BaPbUCoO6 (I-4m2) by PBEsol+U (remark: doubtful: the run may have ended in a false, metastable or unconverged electronic or spin state; another spin order may be lower) -> magnetic moment 5.0 μB per formula unit